DFT results

Crystal; Space group; Theory; Remark; Magnetic moment [μB per formula unit]
CsPdF5; P-1, No. 2; r2SCAN+rVV10; -; 0.00
TaNbCo4; P-3m1, No. 164; AM05; another spin order may be lower; 0.70
MgCoC; P2/m; DFT-r2SCAN; the magnetic order is undecided; 1.81
C40 niobium disilicide; -; rVV10; -; 0.00
CaNiO2; P4/mmm; WC; -; 0.00
Cs2KMoBrCl5; I4mm, No. 107; optPBE-vdW; another spin order may be lower; 3.0
Li2RhH3; Cmmm, No. 65; DFT-r2SCAN; -; 0.00
VO(OH) (vanadium(III) oxide hydroxide); Cmc21, No. 36; DFT-PBE; -; 0.00
HfMnSi; Pnma, No. 62; DFT-r2SCAN; -; 0.00
ZrOS; P63mc; DFT-PBE; -; 0.00
GdScS3; Pnma, No. 62; DFT-r2SCAN; in its own antiferromagnetic order; 0.00
EuCo4P3; P4/mmm, No. 123; MS-PBEl; another spin order may be lower; 6.92
MgScVS4; P4122, No. 91; r2SCAN+rVV10; the magnetic order is undecided; 2.00
MnCoPd2; Pmmm, No. 47; DFT-r2SCAN; another spin order may be lower; 6.75
LiBe2AlS4; Pc, No. 7; HSEsol; -; 0.00
Sr2FeCrSe6; Fm-3m, No. 225; DFT (LDA); another spin order may be lower; 5.80
MgNiO3; R-3, No. 148; r2SCAN+U; -; 0.00
HfZrTc4; F-43m; DFT-PBEsol; -; 0.00
CdSc3(BO3)4; R32, No. 155; DFT-r2SCAN; -; 1.0
Ti3SnH2; Ama2, No. 40; DFT-r2SCAN; -; 1.34
AgZn3GaS5; P1, No. 1; r2SCAN+rVV10; -; 0.00
NiCu3Al8; Pm-3m, No. 221; DFT-r2SCAN; -; 0.00
Ti3V2Ge3; P63/mcm, No. 193; DFT-r2SCAN; -; 0.00
β-iron(II) sulphate; -; BEEF-vdW; in its own antiferromagnetic order; 0.00